First-principles data

r²SCAN run on BaCu2Si2 (Cmcm) finished: L* value = 75, redness (a*) = 3, colour coordinate b* = 4, chroma (C*_ab) = 5
r²SCAN run on Ag2SrZn (Cmcm, #63) finished: L* value = 90, redness (a*) = -1, colour coordinate b* = 2, chroma (C*_ab) = 2
r²SCAN run on Nb5S4 (I4/m, #87) finished: L* value = 77, redness (a*) = 2, colour coordinate b* = 1, chroma (C*_ab) = 3
r²SCAN run on Pd2RuTa (P4/mmm, #123) finished: L* value = 84, redness (a*) = -1, colour coordinate b* = 2, chroma (C*_ab) = 2
r²SCAN run on Ge3HfPt3Sc2 (Amm2, #38) finished: L* value = 73, redness (a*) = 2, colour coordinate b* = 3, chroma (C*_ab) = 3
r²SCAN run on Cu2GaY3 (P4/mmm, #123) finished: L* value = 76, redness (a*) = 0.00, colour coordinate b* = 7, chroma (C*_ab) = 7
r²SCAN run on Ge3La2Pd4Y (P-4m2, #115) finished: L* value = 74, redness (a*) = -4, colour coordinate b* = 3, chroma (C*_ab) = 5
r²SCAN run on CoPt3 (C2/m, #12) finished: L* value = 86, redness (a*) = 1, colour coordinate b* = 3, chroma (C*_ab) = 3
r²SCAN run on BaIrSn2Ge (I4mm) finished: L* value = 76, redness (a*) = 1, colour coordinate b* = 2, chroma (C*_ab) = 2
r²SCAN run on Ge4Pd4Sr3 (I-43m, #217) finished: L* value = 78, redness (a*) = -3, colour coordinate b* = 10, chroma (C*_ab) = 11
r²SCAN run on AgGa3Sr2 (Fmmm, #69) finished: L* value = 81, redness (a*) = 2, colour coordinate b* = 30, chroma (C*_ab) = 30
r²SCAN run on CrMgRu2 (P4/mmm, #123) finished: L* value = 83, redness (a*) = 2, colour coordinate b* = -1, chroma (C*_ab) = 2